Simulation summary

PBEsol+DMFT gives 1T-NbSe2 [P-3m1] a Sommerfeld coefficient of 4.704 mJ/(mol K²). Experimentally, NbSe2 (P63/mmc) has a Sommerfeld coefficient of 20.49 mJ/(mol K²). r2SCAN predicts that Pd2Al with Pb substituted for 1 of the 8 Al atoms has a volumetric change from elements to compound of -6.76 %, a formation enthalpy of -0.750 eV/atom and an E_hull (compound itself excluded from the hull) of 0.022 eV/atom.